Measurements on MoB2 (phase not stated) find a density of 7.78 g/cm³ (X-ray density from lattice constants) and a cohesive energy of 446.1 kcal/mol (derived from the formation enthalpy). According to r2SCAN+rVV10, MoB2 [P63/mmc] has a crystal density of 6.86 g cm⁻³, an energy relative to competing phases of 108 meV/atom, a crystal binding energy relative to isolated atoms of 6.55 eV atom⁻¹ and a density of states at the Fermi energy of 0.17 per eV per atom.
At the r²SCAN level, BaRhO2 [Cmcm] shows a crystal density of 6.68 g cm⁻³.
According to a learned potential, amorphous Si55Al37Ti8 oxide has a density (d) of 2.469 g cm⁻³, an atomic density of 71.795 atoms/nm³ and a ⟨CN_cation⟩ of 4.151.
Experimentally, TaS2 (hexagonal, P63/mmc) has a density of 6.86 g/cm³. At the r2SCAN+rVV10 level, 2H-TaS2 [P63/mmc] (no spin) shows a crystal density of 7.00 g cm⁻³ and a density of states at the Fermi energy of 0.757 per eV per atom.
At the r²SCAN level, TaCuAgAl [F-43m] shows a crystal density of 10.18 g cm⁻³, a mean NN distance of 2.718 Å, an a-axis lattice constant of 6.278 Å and an avg. NN distance at the Cu site (8 neighbors) of 2.718 Å.
According to r²SCAN, TiVB4 [P6/mmm] has a crystal density of 4.84 g cm⁻³, an energy relative to competing phases of 4 meV/atom, a crystal binding energy relative to isolated atoms of 6.63 eV atom⁻¹ and a density of states at the Fermi energy of 0.31 per eV per atom.
At the r²SCAN level, Ti2TaC3 [Immm] shows a crystal density of 8.257 g cm⁻³, a mean NN distance of 2.177 Å, an a-axis lattice constant of 3.097 Å, a b-axis length of 4.376 Å, a unit-cell edge length c of 9.280 Å and an avg. NN distance at the Ta site (6 neighbors) of 2.195 Å.
At the r²SCAN level, V8Cd [I4/mmm] shows a crystal density of 6.806 g cm⁻³, a mean NN distance of 2.521 Å, an a-axis lattice constant of 9.072 Å, a unit-cell edge length c of 3.083 Å and an avg. NN distance at the Cd site (14 neighbors) of 2.894 Å.
According to r²SCAN, BaAl2ZrO6 [P-1] has a crystal density of 4.45 g cm⁻³, an energy relative to competing phases of 32 meV/atom and a crystal binding energy relative to isolated atoms of 6.62 eV atom⁻¹.
According to r2SCAN+rVV10, SbO(PO4) [C2/c] has a crystal density of 4.49 g cm⁻³, an energy relative to competing phases of -106 meV/atom and a crystal binding energy relative to isolated atoms of 4.93 eV atom⁻¹.
According to r²SCAN, Ba3Al2Ge4 [C2/m] has a crystal density of 4.93 g cm⁻³, a crystal binding energy relative to isolated atoms of 3.76 eV atom⁻¹ and a density of states at the Fermi energy of 0.373 per eV per atom.
In the lab, B6O (R-3m) shows a density of 2.601 g/cm³. At the r2SCAN+rVV10 level, α-B6O shows a crystal density of 2.63 g cm⁻³, an energy relative to competing phases of -42 meV/atom and a crystal binding energy relative to isolated atoms of 6.57 eV atom⁻¹.
According to r2SCAN+rVV10, amorphous La62Hf38 oxynitride with 35% N (remark: a learned potential made the glass) has a volumetric mass density of 7.25 g cm⁻³.
According to r²SCAN, Zr3MoN5 [Cm] has a crystal density of 6.92 g cm⁻³, an energy relative to competing phases of 57 meV/atom, a crystal binding energy relative to isolated atoms of 6.66 eV atom⁻¹ and a density of states at the Fermi energy of 0.16 per eV per atom.
At the r²SCAN level, amorphous ZrCu (atomic ratio Zr:Cu = 65:35) (remark: a learned potential made the glass) shows a mass per unit volume of 7.070 g cm⁻³, a mean coordination of 12.205, a bond length (mean) of 3.004 Å and a ΔEf of -0.007 eV atom⁻¹.
According to r²SCAN, amorphous FeNiB (atomic ratio Fe:Ni:B = 65:19:16) (remark: a learned potential made the glass) has a volumetric mass density of 7.64 g cm⁻³.